{"formula": "triclinic Mo₄La₃O₁₆F", "sg": "P1̄, No. 2", "case": "F_O center, site 2i at 0.45 0.83 0.0", "xc": "DFT-HSE06", "transition level above valence band (+1/0) [eV]": 3.90, "transition level below conduction band (+1/0) [eV]": 1.19, "transition level above valence band (0/-1) [eV]": 4.94, "transition level below conduction band (0/-1) [eV]": 0.15}
{"formula": "monoclinic NaSbS₂", "sg": "C2/c, No. 15", "case": "Va_S center", "xc": "DFT-HSE06", "transition level above valence band (+2/0) [eV]": 0.39, "transition level below conduction band (+2/0) [eV]": 1.19}
{"formula": "amorphous La2Hf2O7", "case": "Nb on Hf's site, mean over sites", "xc": "DFT-r2SCAN", "remark": "the same calculation in HSE06 failed its lab check; a learned potential made the glass", "transition level above valence band (+1/0) [eV]": 3.21, "transition level above valence band (0/-1) [eV]": 3.72}
{"formula": "orthorhombic La₂SiO₄Se", "sg": "Pbcm, No. 57", "case": "Zr_La center, site 4d at 0.38 0.54 0.25", "xc": "r2SCAN with HSE06 band edges", "transition level above valence band (+1/0) [eV]": 2.01, "transition level below conduction band (+1/0) [eV]": 1.75, "transition level above valence band (0/-1) [eV]": 2.67, "transition level below conduction band (0/-1) [eV]": 1.08, "transition level above valence band (-1/-2) [eV]": 3.13, "transition level below conduction band (-1/-2) [eV]": 0.63}
{"formula": "rhombohedral InCdPSe", "sg": "R3m, No. 160", "case": "Y_Cd center", "xc": "r2SCAN+rVV10 with HSE06 band edges", "transition level above valence band (+1/0) [eV]": 1.35, "transition level below conduction band (+1/0) [eV]": 0.01}
{"formula": "rhombohedral Ba₃AlB₃O₉", "sg": "R3̄, No. 148", "case": "Be_B center", "xc": "r2SCAN with HSE06 band edges", "transition level above valence band (+1/0) [eV]": 1.22, "transition level below conduction band (+1/0) [eV]": 5.12, "transition level above valence band (0/-1) [eV]": 1.41, "transition level below conduction band (0/-1) [eV]": 4.93}
{"formula": "alpha-Al2O3", "sg": "R-3c", "case": "Ga on Al's site next to interstitial O", "xc": "DFT-r2SCAN", "transition level above valence band (+1/0) [eV]": 0.65, "transition level above valence band (0/-2) [eV]": 3.34}
{"formula": "lithium niobate-type ZnGeO₃", "case": "Li_Zn center", "xc": "DD-RSH-CAM", "remark": "further charges may be stable", "transition level above valence band (+1/-1) [eV]": 1.26, "transition level below conduction band (+1/-1) [eV]": 3.70}
{"formula": "Y2OS2", "sg": "P21/c", "case": "interstitial Y", "xc": "DFT-HSE06", "transition level above valence band (+3/+2) [eV]": 1.74, "transition level below conduction band (+3/+2) [eV]": 1.84, "transition level above valence band (+2/+1) [eV]": 2.60, "transition level below conduction band (+2/+1) [eV]": 0.99, "transition level above valence band (+1/0) [eV]": 2.97, "transition level below conduction band (+1/0) [eV]": 0.61}
{"formula": "zinc-blende Si₀.₅Ge₀.₅", "sg": "F4̄3m, No. 216", "case": "(Hᵢ + P_Si) complex, an ordered alloy", "xc": "DFT-HSE06", "remark": "P_Si–H_i(+2) can rearrange into a lower defect", "transition level above valence band (+2/0) [eV]": 0.11, "transition level below conduction band (+2/0) [eV]": 0.99}
{"formula": "YAG (Al₅Y₃O₁₂)", "case": "N_O center", "xc": "DFT-HSE06", "transition level above valence band (0/-1) [eV]": 2.75, "transition level below conduction band (0/-1) [eV]": 3.56}
{"formula": "La2Ti2SiO9", "sg": "C2/m", "case": "La vacancy, site 4i at 0.11 0 0.69", "xc": "DFT-HSE06", "remark": "further charges may be stable", "transition level above valence band (+2/-1) [eV]": 1.63, "transition level below conduction band (+2/-1) [eV]": 2.63, "transition level above valence band (-1/-3) [eV]": 1.76, "transition level below conduction band (-1/-3) [eV]": 2.49}